DFT results

We ran PBE0 on Rb2Ag2HfSe4 (C222) and found that its calculated E<sub>gap</sub> is 3.1 eV.

When Cs2Ni3S4 (P63/mmc) is calculated with DFT-HSE06, the calculated E<sub>gap</sub> is 2.4 eV.

We ran DFT-r2SCAN on Zn3MoO5 (Cmc21) and found that its calculated E<sub>gap</sub> is 1.4 eV.

When MgPb<sub>4</sub>S<sub>5</sub> (Immm) is calculated with PBE0, the calculated E<sub>gap</sub> is 1.5 eV.